Simulation summary

* Rb2MgH4 in Pnma, holes: r2SCAN with spin–orbit coupling S at carrier concentration 1e+18 cm⁻³ and T = 600 K 734 μV K⁻¹, S at carrier concentration 1e+19 cm⁻³ and T = 600 K 536 μV K⁻¹, S at carrier concentration 1e+20 cm⁻³ and T = 600 K 338 μV K⁻¹, S at carrier concentration 1e+21 cm⁻³ and T = 600 K 145 μV K⁻¹